Simulation summary

compound  symmetry  theory  result
GdCrTeO₆  P3̄1c  PBE+U  unit cell volume (18 atoms) 234.5 Å³
Al4Se3Te3  P2/m  PBE+D3(BJ)  unit cell volume 240.6 Å³; number of atoms in the cell 10
Ti₃Rh₂NiGaAl₂  Amm2  r2SCAN+rVV10  volume of the conventional unit cell 260.0 Å³; number of formula units Z 2; volume per atom 14.45 Å³
tetragonal yttrium niobate  -  DFT (r2SCAN)  unit cell volume 296.6 Å³; number of atoms in the cell 24